DFT results

Compound  Space group  System  Functional  Remark  Result
Ag2MgSe4Ti  I-4, No. 82  -  r²SCAN and r²SCAN+rVV10  -  largest electro-optic tensor element rij 8.06 pm/V; max. electro-optic FOM (n³r) 162 pm/V; maximum electro-optic figure of merit n³r/ε (ε along the field) 15.2 pm/V
In2Mg2Pd  I4/mmm, No. 139  -  r2SCAN meta-GGA  elastically unstable  crystallographic density Dx 6.19 g/cm³
Ca2AlMoO6  P21/c  (001) surface, ending in half a plane of Ca2O2 over 2 O  r²SCAN+U  -  shift of the outer Ca atoms toward the vacuum, relative to the slab midplane -0.34 angstrom; shift of the outer O atoms toward the vacuum, relative to the slab midplane -0.07 angstrom
Br2Cl2CuRb2  Cmce, No. 64  at a temperature of 300 K  r²SCAN+rVV10  -  frequency at 50% cumulative lattice thermal conductivity for 100 nm grains 34 1/cm; frequency at 90% cumulative lattice thermal conductivity for 100 nm grains 73 1/cm
KPt3In5Ga  P-3m1  -  r²SCAN+rVV10  -  E_form -0.5 eV atom⁻¹
Co2La8Ni  Cm, No. 8  -  r2SCAN meta-GGA  -  magnetization M 0.0 Bohr magnetons per atom
CdMg2O4Zn  P-4m2, No. 115  uniaxial strain ε = +0.5% along [001]  BLYP  -  strain energy 0.044 meV per atom; uniaxial normal stress (compression negative) 0.276 GPa
S5Sr2UZn  Cmc21, No. 36  -  r²SCAN shifted to the HSE06 gap  -  calculated E_onset − Eg 0.08 eV; direct absorption edge (α = 10 μm⁻¹) 2.70 eV
MgZrFe4  F-43m  -  optB88-vdW  -  volume per atom 14 Å³/atom
Au2GaLa5  I4/mcm, No. 140  -  r2SCAN meta-GGA  -  DOS(EF) (with SOC) 0.95 per eV per atom
BiO4Re  Cmcm, No. 63  (100) surface  r2SCAN meta-GGA  -  WF 3.5 eV
Ra2YMoO6  Fm-3m  +0.75% biaxial strain in the (001) plane  DFT (PBEsol)  without LO-TO splitting  highest phonon wavenumber at q = 0 (without LO–TO splitting) 740 1/cm